Computed values

formula & symmetry & case & theory & remark & result & measured \\
\hline
Cu3NiCr8Se16 & R3m & - & r2SCAN meta-GGA & - & energy above the hull (EAH) 1 meV atom⁻¹; atomisation energy per atom 3.73 eV per atom; total density of states (TDOS) at EF 0.32 per eV per atom; Sommerfeld constant without mass enhancement 21.6 mJ/(mol K²); crystallographic density Dx 5.75 g/cm3 & - \\
V3CrC2N2 & P-6m2, #187 & - & PBEsol+DMFT & - & Sommerfeld coefficient γ 21.568 mJ/(mol K²) & - \\
V2Hf3Se9Te & P3m1, #156 & - & PBEsol+DMFT & - & Sommerfeld coefficient γ 66.06 mJ/(mol K²) & - \\
Er-Pd-Sn compound ErPdSn & Pnma, #62 & - & r2SCAN meta-GGA & 4f levels left out & energy above the hull (EAH) 14 meV atom⁻¹; total density of states (TDOS) at EF 0.40 per eV per atom; Sommerfeld constant without mass enhancement 2.82 mJ/(mol K²); crystallographic density Dx 10.1 g/cm3; formation energy per atom including spin-orbit coupling -0.967 eV per atom & - \\
cobalt-silicon-phosphorus glass (77 at.% Co, 13 at.% Si and 10 at.% P) & - & - & r2SCAN meta-GGA & a learned potential made the glass & vibrational entropy at 300 K 3.27 k_B per atom; ZPE 41.8 meV atom⁻¹ & - \\
hafnium titanium gallium nitride (Hf2Ti4Ga3N3) & C2/c, #15 & - & r2SCAN meta-GGA & - & energy above the hull (EAH) 7 meV atom⁻¹; atomisation energy per atom 5.83 eV per atom; total density of states (TDOS) at EF 0.37 per eV per atom; Sommerfeld constant without mass enhancement 10.3 mJ/(mol K²); crystallographic density Dx 8.15 g/cm3; formation energy per atom including spin-orbit coupling -1.297 eV per atom & - \\
ErNiSi3 & Cmmm & - & r2SCAN meta-GGA & - & energy above the hull (EAH) 0.0 meV atom⁻¹; total density of states (TDOS) at EF 0.24 per eV per atom; Sommerfeld constant without mass enhancement 2.80 mJ/(mol K²); crystallographic density Dx 6.47 g/cm3 & - \\
Nb3Ga2 & P4/mbm & - & r2SCAN meta-GGA & - & CV,m at 50 K 23.0 J/(mol K); CV,m at 100 K 68.5 J/(mol K); CV,m at 200 K 105.0 J/(mol K); CV,m at 298 K 115.0 J/(mol K); CV,m at 600 K 122.5 J/(mol K); CV,m at 1000 K 124.0 J/(mol K) & - \\
Sr-Ag-In compound SrAgIn3 & Cmcm, #63 & - & r2SCAN meta-GGA & - & energy above the hull (EAH) 0.0 meV atom⁻¹; atomisation energy per atom 2.79 eV per atom; total density of states (TDOS) at EF 0.36 per eV per atom; Sommerfeld constant without mass enhancement 4.25 mJ/(mol K²); crystallographic density Dx 6.71 g/cm3 & - \\
Mg(HSeO3)2·4H2O & C2/c, #15 & - & r²SCAN+rVV10 & - & vibrational entropy S_vib at T = 50 K 34 J/(mol K); vibrational entropy S_vib at T = 100 K 101 J/(mol K); vibrational entropy S_vib at T = 200 K 225 J/(mol K); vibrational entropy S_vib at T = 298 K 334 J/(mol K); vibrational entropy S_vib at T = 600 K 584 J/(mol K); vibrational entropy S_vib at T = 1000 K 810 J/(mol K) & - \\
1T-vanadium disulfide (VS2) & - & -1% biaxial strain in the (10-10) plane & PBEsol+DMFT & - & Sommerfeld coefficient γ 7.227 mJ/(mol K²) & - \\
strontium hafnate (SrHfO3) & Pnma, #62 & - & r2SCAN meta-GGA & - & CV,m at 50 K 21.5 J/(mol K); CV,m at 100 K 52.0 J/(mol K); CV,m at 200 K 86.0 J/(mol K); CV,m at 298 K 102.0 J/(mol K); CV,m at 600 K 118.0 J/(mol K); CV,m at 1000 K 122.0 J/(mol K) & heat capacity = 103.9 J/(mol K) (300 K) \\
Sm4MgGa6Al6 & Im-3m & - & r²SCAN, quasi-harmonic to first order, at constant pressure, with the electrons' part, if any & - & r2SCAN-calculated heat capacity Cp at 300 K 413 J/(mol K) & - \\
Ru-Co-Pt-Cu compound Ru2CoPt4Cu & P4/mmm, #123 & - & PBEsol+DMFT & - & Sommerfeld coefficient γ 93.28 mJ/(mol K²) & - \\
Ag3Au4Al2 & C2/m & - & r2SCAN meta-GGA & - & energy above the hull (EAH) 54 meV atom⁻¹; atomisation energy per atom 3.45 eV per atom; total density of states (TDOS) at EF 0.23 per eV per atom; Sommerfeld constant without mass enhancement 4.86 mJ/(mol K²); crystallographic density Dx 12.7 g/cm3; formation energy per atom including spin-orbit coupling -0.184 eV per atom & - \\
calcium magnesium copper phosphide (Ca2Mg2CuP3) & P6_3/mmc, #194 & - & r2SCAN meta-GGA & - & vibrational entropy S_vib at T = 50 K 12.0 J/(mol K); vibrational entropy S_vib at T = 100 K 55.2 J/(mol K); vibrational entropy S_vib at T = 200 K 147.2 J/(mol K); vibrational entropy S_vib at T = 298 K 215.2 J/(mol K); vibrational entropy S_vib at T = 600 K 347.2 J/(mol K); vibrational entropy S_vib at T = 1000 K 447.2 J/(mol K) & - \\